DFT results

Q: What does HSE give for MgS5 (space group P42)?
A: The total magnetization per formula unit is 0.00 μ_B.